First-principles data

compound	space group	theory	result
hexagonal TiS	P-6m2, no. 187	HSE	cell volume V (Z = 1) 28.86 Å³
Zn3GaO4	I-42m	r²SCAN	unit-cell volume (16 atoms) 194.7 Å³
monoclinic LaV3O6	C2/m, no. 12	HSE	cell volume 256.2 Å³; number of formula units Z 2
tetragonal MgTi2Sn	P4/mmm, no. 123	WC	cell volume V (4 atoms) 73.70 Å³
triclinic Ca4Zn3HgAs4	P1, no. 1	PET-MAD-S 1.6+D3(BJ) (machine-learned potential)	volume of the conventional unit cell 275.1 Å³; number of formula units Z 1
tetragonal Cd4Ag4Bi3Sb	I4mm, no. 107	r²SCAN	volume of the conventional unit cell 578.6 Å³; number of atoms in the cell 24
monoclinic Rb2TeO3	C2/m, no. 12	r²SCAN+rVV10	unit cell volume (24 atoms) 543.6 Å³; volume per atom 22.65 Å³
tetragonal Sr2TiSnO6	I4/m, no. 87	GGA-PBE	cell volume V (20 atoms) 258.7 Å³
monoclinic SiP2O7	P2_1/c, no. 14	GGA-PBE	unit-cell volume (20 atoms) 194.8 Å³
monoclinic K2CaPbO4	P2/m, no. 10	r²SCAN+rVV10	cell volume V 124.1 Å³; number of formula units Z 1
hexagonal Ti4PbSiN2	P-6m2, no. 187	GGA-PBEsol	unit cell volume (Z = 1) 107.4 Å³
hexagonal Mg3Rh2PtIn3	P-62m, no. 189	mBEEF	volume of the unit cell (Z = 1) 156.3 Å³